C₁₄H₁₂B₂O₄ [P2₁/c] was studied in r2SCAN+rVV10, where its second-order elastic constant C46 equals 0.4 GPa.
The (001) surface of Ta2WAu2 [I4/mmm] was studied in r2SCAN+rVV10, where its work function Φ equals 5.05 eV.
the I4̄2d MgGeAs₂(100)/P6₃/mmc MoTe₂(0001) heterointerface was studied in r2SCAN+rVV10 with HSE06 band edges, where its valence band lineup (MgGeAs₂ measured from MoTe₂) equals 0.563 eV and its conduction band lineup (MgGeAs₂ measured from MoTe₂) equals 0.867 eV.
Within DFT-HSE06, GaOF [P4₁2₁2] is found to have a calculated E_gap of 4.78 eV.
Mg2VN3 [C2/c] was studied in r2SCAN + SOC, where its energy separation of the spin-split valence bands equals 0.00 meV, its VB spin-splitting coefficient α equals 0.00 eV Å, its spin splitting Δ_CB equals 0.00 meV and its conduction band spin splitting parameter α_c equals 0.00 eV Å.
In the lab, SnCu2BaSe3S (P31) shows a band gap of 1.55 eV. Within r2SCAN+rVV10, SnCu₂BaSe₃S [P1] is found to have a calculated E_gap of 0.98 eV.
the P6₃/mmc BN(0001)/R3̄m Sr₂NBr(101̄4) heterointerface was studied in r2SCAN+rVV10 with HSE06 band edges, where its valence band lineup (BN measured from Sr₂NBr) equals -3.50 eV and its conduction band lineup (BN measured from Sr₂NBr) equals -0.86 eV.
Within DFT-PBEsol, Mo₂Ti₂N₃ [I4/mmm] is found to have a heat of formation of -1.27 eV/atom.
Na4TlIn3O8 [R-3m] was studied in r2SCAN shifted to the HSE06 gap, where its direct optical absorption onset E_onset at 1 μm⁻¹ equals 3.48 eV, its calculated excess of the optical onset over the energy gap equals 0.65 eV, its direct optical absorption onset E_onset at 10 μm⁻¹ equals 3.98 eV, its α_dir(589 nm) equals 0.00 per μm and its theoretical maximum power conversion efficiency of a 0.5 μm thick solar cell from direct absorption equals 1.7 %.
Sc3Hf2AlRh6 [Immm] was studied in BLYP, where its calculated E_gap equals 0.00 eV.
Within DFT (LDA), TlCs₃F₄ [R3m] is found to have an atomic volume of 24.1 A^3/atom.
Within r2SCAN+U, V₂TiAlO₆ [R3] is found to have a maximum spin moment within an atomic sphere of 1.97 Bohr magnetons.
Within DFT-r2SCAN, IrRhMn₂Ti₂Ge₂ [P4̄m2] is found to have a heat of formation of -0.52 eV/atom.
Ni₂CaSrO₄ [I4/mmm] was studied in DFT-r2SCAN, where its bulk modulus B equals 123 GPa.
Within Boltzmann equation in r2SCAN+U, Cr₂F₅ [C2/c] (remark: without scattering by spins) is found to have a κ_L,max/κ_L,min (r2SCAN+U, 300 K) of 2.36, a lowest directional κ_L at 300 K (r²SCAN+U) of 2.18 W/m·K and a r2SCAN+U BTE lattice thermal conductivity κ_lat at 300 K, averaged over x, y and z of 3.95 W/m·K.
Within DFT-r2SCAN, InZr₇ [Fm3̄m] is found to have a heat of formation of -0.07 eV/atom.